formula & space group & method & density [g/cm^3] & cohesive energy per atom [eV/atom] & DOS(E$_F$) [per eV per atom] \\
\hline
AuIr$_2$O$_2$F$_8$ & P$\bar{1}$ & r2SCAN & 6.57 & 3.63 & 0.263 \\